Compound  Space group  Theory  Electronic DOS at the Fermi energy [per eV per atom]
Ti8TaNb2  C2/m  r²SCAN  1.19